Computed values

Q: What does r2SCAN+rVV10 give for amorphous Al0.5Hf0.39Sc0.11OxNy (N/(N+O) = 0.47) (remark: a learned potential made the glass; this method failed its lab check; its conductivities tend to be low)?
A: The Allen-Feldman thermal conductivity at 100 K is 0.353 W/(m K), the Allen-Feldman thermal conductivity at 150 K is 0.523 W/(m K), the Allen-Feldman thermal conductivity at 200 K is 0.659 W/(m K), the Allen-Feldman thermal conductivity at 250 K is 0.763 W/(m K), the Allen-Feldman thermal conductivity at 400 K is 0.941 W/(m K) and the Allen-Feldman thermal conductivity at 500 K is 0.999 W/(m K).

Task: estimate the HSE06 result for GeIrS in P21/c.
Answer: calculated band gap 0.7 eV

Task: estimate the r2SCAN result for YSc5In6 in Immm.
Answer: Y 4d PDOS per atom integrated over occupied states 2.3, barycentre of the filled part of the Y 4d band referenced to the Fermi energy -1.94 eV, Sc 3d PDOS per atom integrated over occupied states 1.9, barycentre of the filled part of the Sc 3d band referenced to the Fermi energy -1.40 eV, In 5s PDOS per atom integrated over occupied states 1.1 and barycentre of the filled part of the In 5s band referenced to the Fermi energy -5.89 eV

Task: estimate the PBEsol result for monoclinic copper nickel oxide CuNiO2 in C2/c.
Answer: near-Fermi-level density of states (DOS, window half-width ≈ 0.2 eV) 0.293 states/eV per atom, spin polarisation near the Fermi level 34.85 % and largest local magnetic moment (spin contribution) 0.689 μB